First-principles data

When Na5Pr4Ge4O16F (space group I-4) is calculated with r2SCAN shifted to the HSE06 gap, the static refractive index n(0) is 1.76, the high-frequency dielectric constant is 3.09, the real part of the complex refractive index at 589 nm is 1.78, the optical birefringence (λ → ∞) is 0.007, the birefringence at 589 nm is 0.007 and the Abbe number is 47.
When SrTeO4 (space group P2/c) is calculated with r2SCAN shifted to the HSE06 gap, the static refractive index n(0) is 1.83, the high-frequency dielectric constant is 3.36, the real part of the complex refractive index at 589 nm is 1.87, the optical birefringence (λ → ∞) is 0.044, the birefringence at 589 nm is 0.051 and the Abbe number is 34.
We ran r2SCAN shifted to the HSE06 gap on MnY2O2Se2 (space group Cmc21, #36) and found that its static refractive index n(0) is 2.43, its high-frequency dielectric constant is 5.92, its real part of the complex refractive index at 589 nm is 2.59, its optical birefringence (λ → ∞) is 0.127, its birefringence at 589 nm is 0.198 and its direct absorption onset at α = 1 μm⁻¹ is 2.74 eV.
When CrSb3(PO4)6 (space group R3) is calculated with r2SCAN+U shifted to the HSE06 gap, the static refractive index n(0) is 1.65, the high-frequency dielectric constant is 2.73, the real part of the complex refractive index at 589 nm is 1.67, the optical birefringence (λ → ∞) is 0.011, the birefringence at 589 nm is 0.012 and the Abbe number is 54.
When SnTiInCl6 (space group C2, #5) is calculated with r2SCAN+U+rVV10 shifted to the HSE06 gap, the static refractive index n(0) is 2.05, the high-frequency dielectric constant is 4.21, the real part of the complex refractive index at 589 nm is 2.16, the optical birefringence (λ → ∞) is 0.165, the birefringence at 589 nm is 0.214 and the direct absorption onset at α = 1 μm⁻¹ is 2.62 eV.
We ran r2SCAN shifted to the HSE06 gap on Ca3AgCs4F12 (space group Im-3m, #229) and found that its static refractive index n(0) is 1.54, its high-frequency dielectric constant is 2.38, its real part of the complex refractive index at 589 nm is 1.58, its direct absorption onset at α = 1 μm⁻¹ is 2.43 eV, its theoretical absorption onset energy minus bandgap is 0.05 eV and its direct absorption onset at α = 10 μm⁻¹ is 5.91 eV.
We ran r2SCAN shifted to the HSE06 gap on NaCs7Si8 (space group Pa-3, #205) and found that its static refractive index n(0) is 2.53, its high-frequency dielectric constant is 6.39, its real part of the complex refractive index at 589 nm is 3.07, its direct absorption onset at α = 1 μm⁻¹ is 2.24 eV, its theoretical absorption onset energy minus bandgap is 0.09 eV and its direct absorption onset at α = 10 μm⁻¹ is 2.46 eV.
We ran r2SCAN+rVV10 shifted to the HSE06 gap on TbNdTl2Se4 (space group P2/m, #10) and found that its static refractive index n(0) is 2.74, its high-frequency dielectric constant is 7.48, its real part of the complex refractive index at 589 nm is 3.00, its optical birefringence (λ → ∞) is 0.063, its birefringence at 589 nm is 0.081 and its direct absorption onset at α = 1 μm⁻¹ is 2.69 eV.
We ran r2SCAN shifted to the HSE06 gap + spin-orbit coupling on SnBi4S7 (space group P-3m1, #164) and found that its static refractive index n(0) is 4.14, its high-frequency dielectric constant is 17.2, its real part of the complex refractive index at 589 nm is 4.73, its optical birefringence (λ → ∞) is 0.338, its birefringence at 589 nm is 0.137 and its direct absorption onset at α = 1 μm⁻¹ is 0.76 eV.
We ran r2SCAN+U shifted to the HSE06 gap on MoYBa2O6 (space group P21/c, #14) and found that its static refractive index n(0) is 2.25, its high-frequency dielectric constant is 5.07, its real part of the complex refractive index at 589 nm is 1.71, its optical birefringence (λ → ∞) is 0.033, its birefringence at 589 nm is 0.502 and its direct absorption onset at α = 1 μm⁻¹ is 1.76 eV.
We ran r2SCAN+rVV10 shifted to the HSE06 gap on Al2SrTe4 (space group P4/nbm, #125) and found that its static refractive index n(0) is 2.61, its high-frequency dielectric constant is 6.82, its real part of the complex refractive index at 589 nm is 2.84, its optical birefringence (λ → ∞) is 0.195, its birefringence at 589 nm is 0.257 and its direct absorption onset at α = 1 μm⁻¹ is 3.05 eV.
When lithium hexachloroniobate (space group R-3, #148) is calculated with r2SCAN+rVV10 shifted to the HSE06 gap, the static refractive index n(0) is 2.16, the high-frequency dielectric constant is 4.65, the real part of the complex refractive index at 589 nm is 2.32, the optical birefringence (λ → ∞) is 0.025, the birefringence at 589 nm is 0.038 and the Abbe number is 7.9.
When LuSr2SbO6 (space group R-3, #148) is calculated with r2SCAN shifted to the HSE06 gap, the static refractive index n(0) is 1.88, the high-frequency dielectric constant is 3.55, the real part of the complex refractive index at 589 nm is 1.91, the optical birefringence (λ → ∞) is 0.021, the birefringence at 589 nm is 0.022 and the Abbe number is 49.
We ran r2SCAN shifted to the HSE06 gap on Li2AgF6 (space group P42/mnm) and found that its static refractive index n(0) is 2.03, its high-frequency dielectric constant is 4.12, its real part of the complex refractive index at 589 nm is 2.47, its optical birefringence (λ → ∞) is 0.091, its birefringence at 589 nm is 0.520 and its direct absorption onset at α = 1 μm⁻¹ is 2.46 eV.
We ran r2SCAN+rVV10 shifted to the HSE06 gap on GdHIBr (space group P63mc, #186) and found that its static refractive index n(0) is 2.14, its high-frequency dielectric constant is 4.59, its real part of the complex refractive index at 589 nm is 2.21, its optical birefringence (λ → ∞) is 0.045, its birefringence at 589 nm is 0.055 and its Abbe number is 25.
We ran r2SCAN shifted to the HSE06 gap on Li12PuN6 (space group R-3) and found that its static refractive index n(0) is 2.31, its high-frequency dielectric constant is 5.32, its real part of the complex refractive index at 589 nm is 2.50, its optical birefringence (λ → ∞) is 0.097, its birefringence at 589 nm is 0.160 and its direct absorption onset at α = 1 μm⁻¹ is 2.19 eV.